Calculations on orthorhombic PbZrO3(001)/zinc-blende BeTe(110) with r2SCAN+rVV10 yield an interfacial work of separation of 0.68 J/m^2, a shortest distance across the interface of 1.51 Å and an interfacial dipole shift of -0.92 eV.

Calculations on interstitial H in magnesite (MgCO3) [R-3c] with HSE06 yield a (−/+) transition level above the valence band of 3.95 eV and a (−/+) transition level below the conduction band of 3.22 eV.

Calculations on EuMn2O5 [Pbam] with HSE06 yield a calculated energy gap of 2.2 eV.

Calculations on RbCaIrH6 [F-43m] with r2SCAN yield a lowest Γ-point phonon frequency excluding acoustic modes (imaginary reported as negative) of 95.93 1/cm, an average high-frequency dielectric constant of 3.455, a polarization-averaged long-wavelength refractive index of 1.859 and a refractive index difference n_e − n_o of 0.000.

With r2SCAN, we obtain for Rb4CdV5O15Cl [P4] (remark: signs depend on the cell's orientation) a d14 of -5.6 pC/N, a d15 of -2.9 pC/N, a d31 of 4.5 pC/N and a d33 of -26.1 pC/N.

Calculations on a Cl interstitial in melt-quenched amorphous Si4N2O5 (mean value for the sites sampled) with r2SCAN (remark: the same calculation in HSE06 failed its lab check in oxides; a learned potential made the glass) yield a (0/+) donor level above the valence band of 0.14 eV and a (−/0) acceptor level above the valence band of 0.88 eV.

Calculations on NaCaFe2Cl8 [P-1] with r2SCAN+U+rVV10 yield an electron effective mass for density of states calculations of 8.0 m0, an effective density of states in the conduction band at 300 K of 5.6e+20 cm^-3, an energy offset of the next same-spin conduction band of 1.63 eV, a hole effective mass of 31 m0, a DOS effective mass m*_DOS (holes) of 12 m0 and an effective density of states for holes at T = 300 K of 1e+21 cm^-3.

With r2SCAN, we obtain for La4Co [I4_1/amd] a 5d-projected electron count per La site in the occupied bands of 2.3, a lanthanum 5d band centre (filled states only, Fermi level at zero) of -1.26 eV, a 4f-projected electron count per La site in the occupied bands of 0.1, a lanthanum 4f band centre (filled states only, Fermi level at zero) of -1.31 eV, a 3d-projected electron count per Co site in the occupied bands of 7.9 and a cobalt 3d band centre (filled states only, Fermi level at zero) of -1.99 eV.

With r2SCAN+rVV10, we obtain for melt-quenched amorphous silicon sodium oxide (Si0.7Na0.3O1.55) (remark: a learned potential made the glass) an average BEC of Na of 1.06 e, an average BEC of O of -1.60 e and an average BEC of Si of 3.09 e.

With r2SCAN+U, we obtain for Sr2CoReO6 [R-3] an arithmetic mean of the phonon frequencies of 293 1/cm, a Debye temp. (from avg. phonon frequency) of 562 K, a largest frequency gap in the phonon band structure of 35 1/cm, a ZPVE of 54.4 meV per atom and a specific isochoric heat capacity c_v at T = 298 K of 0.398 J/g·K.

With HSE06+SOC, we obtain for electrons as charge carriers in ZrPN3 [C2/c] an absolute Seebeck coefficient S(T = 900 K) at doping level N = 1e+18 cm⁻³ of -706 μV K⁻¹, an absolute Seebeck coefficient S(T = 900 K) at doping level N = 1e+19 cm⁻³ of -508 μV K⁻¹, an absolute Seebeck coefficient S(T = 900 K) at doping level N = 1e+20 cm⁻³ of -310 μV K⁻¹ and an absolute Seebeck coefficient S(T = 900 K) at doping level N = 1e+21 cm⁻³ of -117 μV K⁻¹.

With r2SCAN, we obtain for Ti4Nb2Mn [C2/m] a V/N of 16 Å3/atom.